With PET-MAD-S 1.6 (machine-learned potential), we obtain for BiTe (bismuth monotelluride) [No. 194] a cell volume (Z = 2) of 167.9 Å³.
With r²SCAN+rVV10, we obtain for C14H16O [P-1] a volume of the unit cell of 508.4 Å³ and a number of formula units Z of 2.
Calculations on CuAgZnSiS4 [Pc] with PBEsol yield a unit cell volume of 301.1 Å³ and a number of formula units Z of 2.
Calculations on InB2N2P [No. 156] with LAK yield a unit cell volume of 68.64 Å³, a number of atoms in the cell of 6 and a volume per atom of 11.44 Å³.
With PBEsol, we obtain for MgTaIr2 [P4/mmm] a unit cell volume (Z = 1) of 61.97 Å³.
Calculations on NaCl-type copper monobromide with optB88-vdW yield a volume of the unit cell of 161.1 Å³ and a number of formula units Z of 4.
With Stillinger-Weber (force field), we obtain for ordered Cd0.5Hg0.5S [No. 156] a volume of the conventional unit cell of 199.9 Å³ and a number of atoms in the cell of 8.
Calculations on Cs4GaI5 [I4] with r2SCAN yield a conventional cell volume (Z = 2) of 1098 Å³.
Calculations on sodium uranium tungsten oxide (NaUWO6) [No. 4] with r²SCAN+U yield a volume of the conventional unit cell of 251.5 Å³ and a number of formula units Z of 2.
With r2SCAN, we obtain for molybdenum palladium silicide (MoPd2Si3) [No. 26] a cell volume V (Z = 2) of 175.1 Å³ and a volume per atom of 14.59 Å³.
With r²SCAN+U+rVV10, we obtain for manganosite (manganous oxide) a volume of the unit cell (Z = 4) of 86.80 Å³.
With PBEsol, we obtain for Cs2SrSn2Se2S2 [No. 12] a volume of the conventional unit cell of 582.8 Å³ and a number of formula units Z of 2.